When monoclinic Na2LiI5 (#12) is calculated with r2SCAN+rVV10, the total magnetic moment per formula unit is 0.00 μB. We ran r2SCAN+U on Na3MnF6 (P-1) (remark: the magnetic order is undecided) and found that its total spin moment per formula unit is 4.0 μB. When rhombohedral P2O5 (#166) is calculated with r2SCAN+rVV10, the total magnetic moment is 0.00 μB/formula unit. When MnCo3B2 (Fmm2) is calculated with DFT (PBEsol), the total spin moment per formula unit is 5.10 μB. When tetragonal NpOI (#129) is calculated with r2SCAN+rVV10, the total magnetic moment per formula unit is 0.00 μB. When monoclinic Li2LuMnSe4 (#10) is calculated with HSE06 hybrid DFT (remark: another spin order may be lower), the total magnetic moment per formula unit is 4.0 μB. When trigonal RbSrVCl6 (#149) is calculated with r2SCAN+U+rVV10, the magnetic moment per formula unit is 2.00 μB. We ran r2SCANh on triclinic Ag16Cu8OsO4(PO4)7 (#1) (remark: the magnetic order is undecided) and found that its total spin moment per formula unit is 1.00 μB. We ran HSE06+D3(BJ) on MnV2S6 (C2/m) (remark: doubtful) and found that its magnetic moment per formula unit is 0.57 μB. When CrS (C2/c) is calculated with HSE06 hybrid DFT, the net magnetic moment is 0.00 μB/formula unit. When tetragonal MnGeTeO6 (#102) is calculated with r2SCAN meta-GGA, the net moment is 0.00 μB per formula unit. We ran r2SCANh on triclinic LuIn24Al7N32 (#1) and found that its magnetic moment is 0.00 μB/formula unit. We ran r2SCAN meta-GGA on monoclinic Si3O6S (#4) and found that its magnetic moment is 0.00 μB per formula unit. When tetragonal MgHf4N5 (#87) is calculated with DFT (PBEsol), the net magnetic moment is 0.00 μB/formula unit. We ran r2SCAN meta-GGA on cubic RuRh7 (#225) and found that its magnetic moment is 0.00 μB/formula unit. When orthorhombic MoNiIrSi2 (#57) is calculated with r2SCAN meta-GGA, the total magnetic moment is 0.00 μB per formula unit. We ran B3LYP on orthorhombic Zn2GaO2N (#36) and found that its total spin moment is 0.00 μB/formula unit. We ran r2SCAN meta-GGA on NaRuO2 (R-3m) and found that its net moment is 1.0 μB per formula unit. We ran rVV10 on cubic Pu4BiN3 (#221) (remark: another spin order may be lower) and found that its net moment is 20.00 μB per formula unit. We ran r2SCAN meta-GGA on monoclinic Na5SiO3N (#11) and found that its magnetic moment per formula unit is 0.00 μB. When tetragonal Cs4PtAu2 (#122) is calculated with HSEsol, the magnetic moment is 0.00 μB/formula unit. We ran DFT (PBE) on tetragonal BaCaF4 (#141) and found that its total magnetic moment is 0.00 μB/formula unit. When trigonal RbCrMo2O8 (#147) is calculated with r2SCAN meta-GGA, the magnetic moment is 3.0 μB per formula unit. When Mn6FeInO2 (Fm-3m) is calculated with BLYP (remark: another spin order may be lower), the total magnetic moment is 22.25 μB per formula unit.